| crystal | space group | case | functional | surface energy [J m⁻²] |
|---|---|---|---|---|
| triclinic C₃H₈Cl₅N₂NaO₂Os | P-1 | (101) slab, outermost layer H, subsurface O | r2SCAN+rVV10 | 0.18 |